First-principles data

Within rev-vdW-DF2, Hf4Se8SnTe2 (P3m1) is found to have a density of states within about 0.4 eV of the Fermi level of 0.167 states/eV per atom.

Within r2SCAN meta-GGA, B2Co5Sc2Sn (P4/mbm) is found to have a volume of 11.8 Å³/atom.